## GaCdBi2 [Fm-3m]
r2SCAN results
remark: doubtful
electronic DOS in a window of about ±0.2 eV centered on the Fermi energy: 0.476 states/eV per atom
⟨v<sub>F</sub>⟩: 9.876 10⁵ m/s

## (11-20) BaB<sub>2</sub>O<sub>4</sub> surface [R3c], outermost layer O, subsurface O and 2 Ba
r2SCAN results
E − E<sub>VBM</sub> of occupied surface states: 0.40 eV
lowest empty surface level below the bottom of the conduction band: 0.42 eV
isotropic part of the surface stress tensor (positive for tension): 0.6 N/m

## Sr<sub>2</sub>ZrRh<sub>4</sub>Sb<sub>3</sub> [P-4m2]
r2SCAN results
elastic constant C<sub>11</sub>: 150 GPa
elastic constant C<sub>12</sub>: 73.7 GPa
elastic constant C<sub>13</sub>: 93.7 GPa
elastic constant C<sub>33</sub>: 153 GPa
elastic constant C<sub>44</sub>: 35.1 GPa
elastic constant C<sub>66</sub>: 49.3 GPa

## Na2MnCoH6 [Fm-3m]
r2SCAN results
incompressibility: 67 GPa